First-principles data

Ge3As4 [I-43d]; DFT (r2SCAN) (remark: without LO-TO splitting); highest Γ-point phonon frequency 264 cm^-1
Sr3Rh7B2 [R-3m]; DFT (r2SCAN) (remark: metallic, and in good metals electrons carry most of the heat); B/G 2.53; longitudinal sound velocity vL 4.80 km/s; shear sound velocity 2.44 km/s; vm 2.74 km/s; Debye temperature TD 320 K; κph,min 0.83 W/(m K)
Zr4BN3 [Pm-3m]; DFT (LDA); V/N 12.0 Å³ per atom
Y-Co-Al compound YCo2Al9 [P6/mmm]; DFT (r2SCAN); real part of the dielectric function at 633 nm -1.3; imaginary part of the dielectric constant at a wavelength of 633 nm 31
RhNiAgIn3 [Amm2], +2% biaxial strain in the (001) plane, other dimensions held; SevenNet-0 (machine-learned potential); ΔE vs. the undeformed cell 8.932 meV atom⁻¹; average in-plane stress (tensile positive) 3.788 GPa
TaMoS2Te2 [R3m]; rev-vdW-DF2; calculated bandgap energy 0.00 eV
C40 CrSi2 [P6222], Cr vacancy; r2SCAN with HSE06 band edges; number of singly occupied orbitals in the -3 charge state 1
ordered CaMgGe0.5Si0.5 [P4mm], La_Ca, site 1a at 0 0 0, in the growth that favours it most; r2SCAN with HSE06 band edges; formation energy with the Fermi level at midgap 0.18 eV
Fe-Zn compound FeZn2 [Cmcm]; PBEsol+SOC; density of states N(E) averaged over approximately EF ± 0.2 eV 0.408 states/eV per atom; largest local spin magnetic moment μ_spin 2.344 μB; highest atom-resolved orbital moment mL in absolute value 0.060 μB
strontium platinum germanide SrPt2Ge [R-3m]; PET-OMat-S (machine-learned potential); V/N 22.5 Å³ per atom
Ag2HgSnSeS3 [Cm]; hybrid DFT (HSE06); calculated bandgap energy 0.81 eV
wurtzite silicon carbide, temperature: 300; hybrid DFT (HSE06); c-axis lattice thermal conductivity at 300 K from the Boltzmann transport equation with HSE06 481.74 W/(m K) [expt.: SiC (6H, P63mc): thermal conductivity = 273 W/(m K) (single crystal, along c, 300 K, semi-insulating)]
Sr2SiO4 [I4/mmm]; AM05; Debye characteristic temperature from elastic data 570.8 K
zincblende aluminum arsenide [F-43m]; revPBE; ΔEf -0.47 eV per atom [expt.: formation enthalpy = -116.32 kJ/mol (298.15 K)]
GeNb3O6 [P63/mcm]; DFT (r2SCAN) (remark: has imaginary modes); most imaginary phonon frequency -120 cm^-1
thallium lanthanum niobium oxide TlLa7Nb24O72 [Cm]; DFT (r2SCAN); magnetic moment per atom 0.00 Bohr magnetons per atom